Calculations on cubic Zn2AuAg in Fm-3m with DFT-r2SCAN yield a unit cell volume of 248.5 Å³, a number of atoms in the cell of 16 and a volume per atom of 15.53 Å³. Calculations on TiSnPt2S8 in C2/m with DFT-PBE yield a unit cell volume (24 atoms) of 518.3 Å³ and a volume per atom of 21.60 Å³. Calculations on rhombohedral Zn2PtBa in R-3m with TM yield a unit cell volume (hexagonal axes) of 278.5 Å³ and a number of formula units Z of 3. With vdW-DF2, we obtain for hexagonal InC in P6_3/mmc (remark: doubtful: it relaxed to a cell whose proportions differ from the given one's by over 8%) a unit cell volume (4 atoms) of 76.71 Å³. With PET-OMat-S (machine-learned potential), we obtain for tetragonal AuTi2 in I4/mmm a unit cell volume of 103.3 Å³, a number of formula units Z of 2 and a volume per atom of 17.22 Å³. With r2SCAN+U, we obtain for RbCr(SO4)2 in P-3 a unit cell volume of 167.2 Å³ and a number of formula units Z of 1. Calculations on rhombohedral BiCu3 in R-3m with DFT-r2SCAN yield a unit cell volume (hexagonal axes) of 566.7 Å³, a number of formula units Z of 9 and a volume per atom of 15.74 Å³. With DFT-r2SCAN, we obtain for tetragonal AuRuTa2 in P4/mmm a unit cell volume of 65.04 Å³ and a number of atoms in the cell of 4. Calculations on tetragonal TaBiSr2O6 in P4/mmm with SevenNet-0 (machine-learned potential) yield a unit cell volume (Z = 1) of 155.6 Å³. Calculations on trigonal V7Li2S8 in P-3m1 with DFT-r2SCAN yield a unit cell volume of 265.4 Å³, a number of atoms in the cell of 17 and a volume per atom of 15.61 Å³. Calculations on hexagonal Ru2B3 in P6_3/mmc with r2SCAN+D3(BJ)-ATM yield a unit cell volume (10 atoms) of 92.99 Å³. With vdW-DF, we obtain for wurtzite MgO in P63mc a unit cell volume of 50.38 Å³ and a number of atoms in the cell of 4. Calculations on monoclinic AlWNb4 in C2/m with DFT-HSE06 yield a unit cell volume of 207.1 Å³ and a number of formula units Z of 2. Calculations on monoclinic ZnCd3Se3Te in Pm with PET-OMat-S (machine-learned potential) yield a unit cell volume (8 atoms) of 238.2 Å³ and a volume per atom of 29.78 Å³. Calculations on monoclinic NbLu2LiO6 in P2_1/c with DFT-HSE06 yield a unit cell volume (20 atoms) of 233.8 Å³. With PET-MAD-S 1.6 (machine-learned potential), we obtain for tetragonal ZnCuScMg in P4/nmm a unit cell volume of 137.4 Å³ and a number of formula units Z of 2. Calculations on orthorhombic Mo6Ta in Fmmm with DFT-r2SCAN yield a unit cell volume of 445.8 Å³ and a number of atoms in the cell of 28. With PET-OMAD-S (machine-learned potential), we obtain for tetragonal zinc silicon nitride in I-42d a unit cell volume of 163.8 Å³ and a number of atoms in the cell of 16. With r2SCAN+rVV10, we obtain for monoclinic NbCsOBr4 in C2 a unit cell volume (Z = 2) of 412.3 Å³. With DFT-PBEsol, we obtain for trigonal BAlAs2 in P3m1 a unit cell volume (12 atoms) of 215.6 Å³. With DFT-PBEsol, we obtain for La5YSb6 in C2/m a unit cell volume (24 atoms) of 785.8 Å³. With DFT-r2SCAN, we obtain for MoN in P63/mmc a unit cell volume of 79.92 Å³ and a number of formula units Z of 4. With DFT-r2SCAN, we obtain for trigonal SnMnCl6 in P312 (remark: not the ground state) a unit cell volume of 188.2 Å³, a number of formula units Z of 1 and a volume per atom of 23.52 Å³. Calculations on tetragonal ScSBr in P4_2/mmc with DFT-r2SCAN yield a unit cell volume of 304.2 Å³, a number of atoms in the cell of 12 and a volume per atom of 25.35 Å³.